Computed values

Within PET-OMat-S (machine-learned potential), CoSO4 (space group Cmcm) is found to have a unit cell volume of 276.9 Å³, a number of atoms in the cell of 24 and a volume per atom of 11.54 Å³.
Zr3IrCoNiAl3 (space group P-6, No. 174) was studied in r2SCAN, where its unit cell volume (Z = 1) equals 146.0 Å³ and its volume per atom equals 16.22 Å³.
Within PET-OMAD-S (machine-learned potential), Sn7C2Si5 (space group R3m, No. 160) is found to have a unit-cell volume (hexagonal axes) of 981.9 Å³ and a number of formula units Z of 3.
LuNbB4 (space group P6/mmm, No. 191) was studied in r2SCAN, where its unit cell volume (6 atoms) equals 59.88 Å³.
Within SevenNet-0 (machine-learned potential), ordered Ca2Si0.5Ge0.5O4 (space group Cmmm, No. 65) is found to have a unit cell volume (28 atoms) of 320.6 Å³ and a volume per atom of 11.45 Å³.
Within PBE, Ag2HgO2 (space group P43212) is found to have a conventional cell volume of 346.0 Å³ and a number of formula units Z of 4.
K3Ti3N5 (space group Cmc21, No. 36) was studied in HSE06, where its unit cell volume equals 1388 Å³, its number of atoms in the cell equals 88 and its volume per atom equals 15.77 Å³.
HfPI (space group P3m1) was studied in MACE-MPA-0+D3(BJ) (machine-learned potential), where its unit cell volume equals 84.26 Å³ and its number of formula units Z equals 1.
Ti2Ga2Al3Ge (space group P-4m2, No. 115) was studied in r2SCAN, where its unit cell volume (Z = 1) equals 123.7 Å³ and its volume per atom equals 15.46 Å³.
RbLiSb2O6 (space group R-3) was studied in r2SCAN+rVV10, where its unit cell volume (hexagonal axes) equals 823.8 Å³ and its number of formula units Z equals 6.
TiLi (space group P4/nmm, No. 129) was studied in PBEsol, where its unit cell volume (4 atoms) equals 72.04 Å³.
Within r2SCAN+D4+SOC, Ag3AsS4 (space group I-42m, No. 121) is found to have a unit-cell volume of 358.0 Å³ and a number of formula units Z of 2.